DFT results

When Sc6Se5 (space group C2/m) is calculated with phonons alone in r²SCAN, at 300 K, the conduction-electron mean free path at 300 K calculated with r2SCAN plus any correction for spin-orbit interaction is 2.9 nm and the resistivity due to electron-phonon scattering at 300 K is 115.55 μΩ-cm.